Simulation summary

When Ba3SiS4O (space group R3m) is calculated with HSE06, the lowest optical phonon frequency at Γ (imaginary shown as negative) is 35.92 cm⁻¹.
We ran PBEsol on VRuRhZn (space group F-43m) and found that its lowest optical phonon frequency at Γ (imaginary shown as negative) is 183.4 cm⁻¹.
When cubic K2LiYI6 (space group Fm-3m) is calculated with WC, the lowest optical phonon frequency at Γ (imaginary shown as negative) is -33.64 cm⁻¹.
We ran rVV10 on VS2 (space group R-3m) (+1.6% biaxial strain in the (0001) plane) and found that its lowest optical phonon frequency at Γ (imaginary shown as negative) is 151.8 cm⁻¹.
When orthorhombic BAlAs2 (space group Pmm2) ((001) plane strained biaxially by +1.5%) is calculated with HSE06, the lowest optical phonon frequency at Γ (imaginary shown as negative) is 79.36 cm⁻¹.
When orthorhombic Li3SbSe2Te2 (space group Cmm2) is calculated with HSE06, the lowest optical phonon frequency at Γ (imaginary shown as negative) is 45.12 cm⁻¹.
We ran HSE06 on rhombohedral W2GaC (space group R3m) ((0001) plane strained biaxially by -1.2%) and found that its lowest optical phonon frequency at Γ (imaginary shown as negative) is 99.64 cm⁻¹.
We ran r2SCAN on rhombohedral ordered SnSe0.75Te0.25 (space group R-3m) and found that its lowest optical phonon frequency at Γ (imaginary shown as negative) is -53.66 cm⁻¹.